DFT results

At the r2SCAN level, ZnRb3H5 in I4/mcm shows an electron density of states mass of 1.8 m_e, an effective density of conduction states at 300 K of 6.1e+19 per cm³, a distance to the next conduction band of 0.00 eV, a hole mass of 1.2 m_e, a hole density of states mass of 1.2 m_e and an effective density of valence states at 300 K of 3.2e+19 per cm³.
At the HSE06 level, the Cd2BaCs2O4(010) surface in C2/m (4.0 Å slab) shows a surface electron affinity of 1.1 eV.
According to r²SCAN+rVV10, a-Si33S67 (remark: a learned potential made the glass) has a density of 1.76 g/cm³.
According to r²SCAN+rVV10, the cubic sodium bromide (100)/tetragonal barium trisulfide (001) interface, coincidence cell 2 has a work of separation of 0.174 J/m², a shortest distance across of 3.05 Å and an interface dipole of -0.222 eV.
At the r²SCAN+U level, V2NiO6 in C2/m shows a field gradient Vzz (Ni) of -7.90 ×10²¹ V/m², a field gradient's asymmetry (Ni) of 0.06, a quadrupole coupling size (Ni) of 31.0 MHz, a highest NQR line (Ni) of 15.5 MHz, a field gradient Vzz (V) of 5.64 ×10²¹ V/m² and a field gradient's asymmetry (V) of 0.29.
At the r2SCAN level, OsCuF6 in P-31c shows a net magnetic moment of 0.4 μB per atom.
At the r²SCAN+rVV10 level, the cubic VIr3 (100)/cubic lanthanum monosulfide (100) interface shows a work of separation of 2.64 J/m², a shortest distance across of 2.64 Å and a contact potential of 3.14 eV.
At the r2SCAN level, Al3Tb6Si in I4/mcm shows a states at the Fermi level per eV per atom of its element (Tb 5d) of 0.67, a states at the Fermi level per eV per atom of its element (Al 3p) of 0.20 and a states at the Fermi level per eV per atom of its element (Si 3p) of 0.16.
At the r²SCAN+rVV10 level, Sn2Ag6Ca in R-3m shows a density of 7.82 g/cm³, a cohesive energy of 3.12 eV/atom and a states at Fermi level of 0.389 per eV per atom.
At the r²SCAN+rVV10 level, C16H20CuN4O6 in P-1 shows an elastic constant (C44) of 9.9 GPa, an elastic constant (C55) of 28.9 GPa, an elastic constant (C66) of 7.8 GPa, an elastic constant (C14) of 3.5 GPa, an elastic constant (C15) of -14.7 GPa and an elastic constant (C16) of -3.0 GPa.
According to r2SCAN, Cu2Ca4BaN4 in P4/ncc (for T = 600 K) has a lattice thermal conductivity (a) of 1.8 W/(m K), a lattice thermal conductivity (b) of 1.8 W/(m K) and a lattice thermal conductivity (c) of 2.6 W/(m K).
According to r²SCAN+SOC, RuPS in P21/c has a valence spin splitting of 0.00 meV, a valence spin splitting coefficient α of 0.00 eV Å, a conduction spin splitting of 0.00 meV and a conduction spin splitting coefficient α of 0.00 eV Å.
According to HSE06, PmBN2 in R-3c (remark: 4f levels left out) has a theoretical band gap of 3.3 eV.
At the r²SCAN with HSE06's shift level, amorphous 74.2SnO2-17Al2O3-8.8In2O3 (mol%) (remark: a learned potential made the glass) shows a refractive index at 633 nm of 1.979.
At the r2SCAN level, LaAlO3 in C2/c shows an energy above hull of 139 meV/atom, a cohesive energy of 6.69 eV/atom and a density of 4.92 g/cm³. Experimentally, LaAlO3 (pseudocubic perovskite, R-3c) has a density of 6.51 g/cm³ (single crystal, 298 K).
According to r²SCAN+rVV10, Hg4GeS6 in Cc has a mean Bader charge (Hg) of 0.62 e, a mean Bader charge (Ge) of 1.44 e and a mean Bader charge (S) of -0.65 e.
According to r2SCAN, FrCm2F8 in C2/m has a states at Fermi level with spin-orbit coupling of 0.65 per eV per atom.
At the HISS level, TeAsCl in P3m1 shows a theoretical smallest direct gap of 1.952 eV and a hole mass (harmonic mean over directions) of 0.828 m_e.
According to r²SCAN+rVV10, K4ZnAs2 in R-3m has a quadrupole coupling size (As) of 45.9 MHz and a highest NQR line (As) of 23.0 MHz.
At the r²SCAN+rVV10 with HSE06 band edges level, an I-for-Se substitution in Sr2Si2Se5 in P21/c (4e site at (0.33, 0.51, 0.29), most favorable growth conditions for the defect) (remark: further charges may be stable) shows a formation energy with Fermi level at valence band top (charge +1) of -0.57 eV.
At the r2SCAN level, RhLa4Si3 in Pmm2 shows a log moment slope with log volume of 5.45 and a hydrostatic bulk modulus of 60.3 GPa.
According to r²SCAN+U, CaNi2V2O18P4 in Pmc21 has a volume of 12 Å³ per atom.
At the r2SCAN level, MgSb2 in Pna21 shows a mean electronic relative permittivity of 9.003 and a long-wavelength refractive index (mean over directions) of 3.001.
According to PBEsol, MoW2TaP4 in P3m1 has an elastic constant C33 of 501.3 GPa, an elastic constant C44 of 198.3 GPa, a Poisson's ratio (Hill average) of 0.254, a longitudinal speed of sound in a polycrystal of 6.261 km/s, a transverse speed of sound in a polycrystal of 3.598 km/s and an elastic Debye temperature of 487.8 K.
According to r²SCAN+D3(BJ), a Hg-for-Cd substitution in CdK4Cl6 in R-3c (1 out of 4) has a theoretical widest gap near the Fermi level of 3.714 eV and a theoretical gap between filled and empty levels of 3.714 eV.
According to r2SCAN, Fe3Co4Ge in P4/mmm (at 8 GPa) has a lowest optical phonon at the zone centre (negative if imaginary) of 165.8 cm⁻¹.
At the r2SCAN level, FeY2Si4 in Amm2 shows a plasma frequency of 2.06 eV, a rms Fermi velocity of 2.64 ×10⁵ m/s, a resistivity times mean free path of 33.6 ×10⁻¹⁶ Ω m², a lowest plasma frequency of 1.61 eV, a highest plasma frequency of 2.45 eV and a resistivity times mean free path along best axis of 24.1 ×10⁻¹⁶ Ω m².
According to r²SCAN50, SnCdAgCuSSe3 in P1 has an energy of mixing from Ag2CdSnSSe3 and Cu2CdSnSSe3 in the Cm structure of 2.072 meV/atom.
At the r2SCAN level, Pd4SnH2 in C2 shows a shear modulus of 43 GPa and a Young's modulus of 117 GPa.
According to r2SCAN, Ta3N4 in Pnma has a volume of 11 Å³ per atom.
At the LDA level, BiFeTiNaO6 in R3 shows a net magnetic moment of 0.4 μB per atom.
At the r2SCAN level, MoZrB2 in Amm2 shows a bulk modulus of 240 GPa.